Calculated properties

* monoclinic MnSb2S4 (001) [C2/m, No. 12], outermost layer S, subsurface Sb: r²SCAN+rVV10 mean surface energy γ 0.20 J m⁻², mean tensile surface stress τ (in-plane average) 0.2 N/m
* TiSb3S8 [R-3m]: r²SCAN+rVV10 C11 130 GPa, C12 36.8 GPa, C13 10.9 GPa, C33 32.9 GPa, C44 9.8 GPa, C14 3.3 GPa
* barium thioaluminate (BaAl2S4) [I422, No. 97]: r²SCAN+rVV10 r.m.s. amplitude of thermal vibration of Ba along the c-axis at T = 298 K 0.134 Å, root-mean-square displacement of barium perpendicular to the c axis at 298 K 0.101 Å, r.m.s. amplitude of thermal vibration of Al along the c-axis at T = 298 K 0.083 Å, root-mean-square displacement of aluminum perpendicular to the c axis at 298 K 0.110 Å, r.m.s. amplitude of thermal vibration of S along the c-axis at T = 298 K 0.098 Å, root-mean-square displacement of sulfur perpendicular to the c axis at 298 K 0.113 Å
* MgCdSe2 [Cm, No. 8], valence-band holes: r²SCAN + spin-orbit coupling absolute Seebeck coefficient S(T = 300 K) at doping level N = 1e+18 cm⁻³ 541 uV/K, absolute Seebeck coefficient S(T = 300 K) at doping level N = 1e+19 cm⁻³ 347 uV/K, absolute Seebeck coefficient S(T = 300 K) at doping level N = 1e+20 cm⁻³ 176 uV/K, absolute Seebeck coefficient S(T = 300 K) at doping level N = 1e+21 cm⁻³ 54 uV/K
* YAsTe [Pnma, No. 62]: r²SCAN+rVV10 Y-projected ⟨ωph⟩ 143 cm-1, As-projected ⟨ωph⟩ 150 cm-1, Te-projected ⟨ωph⟩ 113 cm-1
* MgBeO2 [I-42d, No. 122]: r2SCAN D_calc 3.00 g/cm3, decomposition energy (negative if stable) 150 meV/atom, cohesive energy per atom 5.62 eV per atom
* MgNbFe2 [Fm-3m, No. 225]: PET-OMat-S (machine-learned potential) (remark: doubtful: the cell is unstable against strain in DFT) VRH shear modulus G 67.91 GPa, E_Hill 174.5 GPa, C11 222.0 GPa, C12 92.04 GPa, C44 69.93 GPa, Poisson's ratio νH in the Hill approximation 0.285
* CaFeAsF [P4/nmm, No. 129]: r2SCAN computed lowest direct bandgap 0.35 eV
* Sr2MgSnS5 [Cmc21]: r2SCAN rate of change of the band gap with pressure -7.6 meV/GPa, computed V(dE_g/dV) 0.32 eV, computed logarithmic volume derivative of the minimum direct bandgap 0.32 eV, incompressibility K 41.8 GPa
* C6H8N2O4 [P21/c, No. 14]: vdW-DF3-opt2 computed bandgap energy 2.81 eV
* Y4Bi2S9 [P-3c1, No. 165]: r²SCAN+rVV10 energy separation ΔE to the next valence band 0.06 eV
* TaRuCo [P63/mmc, No. 194], -1.5% uniaxial strain along [0001]: MACE-MPA-0 (machine-learned potential) volume 14.0 Å³ per atom